Within DFT (PBEsol), tetragonal Hf4Al (I4/m) is found to have a K0 of 110 GPa.

triclinic C16H24Cl2N2O4 (P-1) was studied in hybrid DFT (HSE06), where its calculated VBM–CBM gap equals 2.61 eV.

Within hybrid DFT (HSE06), orthorhombic NiFeGaO4 (Imma) is found to have a calculated VBM–CBM gap of 3.05 eV.

Within DFT (r2SCAN), NiCuAu (C2/m) is found to have a n(Ni 3d) per atom summed over filled states of 8.9, an EF-referenced center of mass of the occupied Ni 3d partial DOS of -1.43 eV, a n(Cu 3d) per atom summed over filled states of 9.8, an EF-referenced center of mass of the occupied Cu 3d partial DOS of -2.61 eV, a n(Au 5d) per atom summed over filled states of 9.7 and an EF-referenced center of mass of the occupied Au 5d partial DOS of -4.98 eV.

Within MACE-MPA-0 (machine-learned potential), triclinic BaB2ZrS3O3 (P1) is found to have a volume per atom of 17.8 Å3/atom.

Within DFT (r2SCAN), tetragonal LaCu2Zn2 (I4/mmm) is found to have a plasma frequency of 5.74 eV, a Fermi-surface rms average of vF of 5.94 ×10⁵ m/s, a resistivity–mean free path product (ρλ) of 9.47 ×10⁻¹⁶ Ω m², a minimum plasma frequency of 5.28 eV, a ħω_p (max) of 5.95 eV and a ρ0λ along the best axis of 8.80 ×10⁻¹⁶ Ω m².

Within DFT (r2SCAN), La2AlCrS6 (P21/c) is found to have an E_VBM − E_VBM(opposite spin) of 0.01 eV and a conduction band edge splitting ΔEc between spin channels of 0.70 eV.

Within DFT (r2SCAN), cubic ordered Cd0.25Hg0.75Se (P-43m) is found to have a highest Γ-point phonon frequency of the simulation cell of 174.5 cm-1 and an alloy formation enthalpy from the F-43m parent compounds CdSe and HgSe of 4.068 meV/atom.

Within PBE0, substitutional lutetium on the hafnium site neighboring substitutional lanthanum on the hafnium site in monoclinic hafnia (remark: the host may rearrange around La_Hf–Lu_Hf(0)) is found to have a (0/2-) defect level above the top of the valence band of 1.55 eV.

cubic CaNi4Sn (F-43m) was studied in DFT (r2SCAN), where its heat of formation equals -0.15 eV per atom.

Within DFT (r2SCAN), monoclinic Fe8Co2Ni (C2/m) is found to have a magnetic polarization J of 2.44 T and a degree of spin polarisation at the Fermi energy of -44 %.

P4/nmm BaHfN2(001) on I41/amd BaCu2O2(001) was studied in r2SCAN+rVV10, where its W_sep equals 1.85 J/m^2, its minimum interfacial distance equals 1.89 Å and its interface dipole (ID) equals -1.43 eV.